Calculated properties

| Formula | Symmetry | Method | Result |
|---|---|---|---|
| Ca2Ir2Al | Immm | DFT-r2SCAN | resistivity–mean free path product along the worst axis 32.6 ×10⁻¹⁶ Ω m² |
| HfSnAs2 | P-6m2 | DFT-r2SCAN | resistivity–mean free path product along the worst axis 331 ×10⁻¹⁶ Ω m² |
| Ba2PdGe3 | Fmmm | DFT-r2SCAN | resistivity–mean free path product along the worst axis 67.7 ×10⁻¹⁶ Ω m² |
| La2CoAgC | P4/mmm | DFT-r2SCAN | resistivity–mean free path product along the worst axis 28.7 ×10⁻¹⁶ Ω m² |
| Ca3Au4Zn7 | C2/m | DFT-r2SCAN | resistivity–mean free path product along the worst axis 21.8 ×10⁻¹⁶ Ω m² |
| Ag2Au8Bi | C2/m | DFT-r2SCAN | resistivity–mean free path product along the worst axis 19.7 ×10⁻¹⁶ Ω m² |
| ScHf3Ir2 | Pmc21 | DFT-r2SCAN | resistivity–mean free path product along the worst axis 28.6 ×10⁻¹⁶ Ω m² |
| Sc2RuAl | P4/mmm | DFT-r2SCAN | resistivity–mean free path product along the worst axis 16.3 ×10⁻¹⁶ Ω m² |
| Ti6IrN4 | Cmcm | DFT-r2SCAN | resistivity–mean free path product along the worst axis 20.2 ×10⁻¹⁶ Ω m² |
| Y2CuAs2 | P63/mmc | DFT-r2SCAN | resistivity–mean free path product along the worst axis 42.4 ×10⁻¹⁶ Ω m² |
| VNiPd2As2 | Pmc21 | DFT-r2SCAN | resistivity–mean free path product along the worst axis 49.9 ×10⁻¹⁶ Ω m² |
| LaNiRh2B | P4/mmm | DFT-r2SCAN | resistivity–mean free path product along the worst axis 59.6 ×10⁻¹⁶ Ω m² |
| Ni2Rh3O8 | C2/m | r²SCAN+U | resistivity–mean free path product along the worst axis 248 ×10⁻¹⁶ Ω m² |
| Pr7Pt3 | P63mc | DFT-r2SCAN | resistivity–mean free path product along the worst axis 36.9 ×10⁻¹⁶ Ω m² |
| TiNb | Pmma | DFT-r2SCAN | resistivity–mean free path product along the worst axis 28.5 ×10⁻¹⁶ Ω m² |
| Zr3C2 | P-3m1 | DFT-r2SCAN | resistivity–mean free path product along the worst axis 39.0 ×10⁻¹⁶ Ω m² |
| ordered Ta0.5Nb0.5Pt | Cmmm | DFT-r2SCAN | resistivity–mean free path product along the worst axis 9.57 ×10⁻¹⁶ Ω m² |
| SrAl2H2 | P-3m1 | DFT-r2SCAN | resistivity–mean free path product along the worst axis 164 ×10⁻¹⁶ Ω m² |
| Mg4ZnGa2 | R-3m | DFT-r2SCAN | resistivity–mean free path product along the worst axis 12.9 ×10⁻¹⁶ Ω m² |
| Cs3CuF7 | P4/mbm | DFT-r2SCAN | resistivity–mean free path product along the worst axis 880 ×10⁻¹⁶ Ω m²; spin polarization of the current -97 % |
| VPtB | Cmcm | DFT-r2SCAN | resistivity–mean free path product along the worst axis 26.3 ×10⁻¹⁶ Ω m² |
| ZnGeAsP | R3m | DFT-r2SCAN | resistivity–mean free path product along the worst axis 857 ×10⁻¹⁶ Ω m² |
| Pd2CuZn3Ga3 | P-62m | DFT-r2SCAN | resistivity–mean free path product along the worst axis 17.8 ×10⁻¹⁶ Ω m² |
| YMg5Ag2 | Immm | DFT-r2SCAN | resistivity–mean free path product along the worst axis 14.0 ×10⁻¹⁶ Ω m² |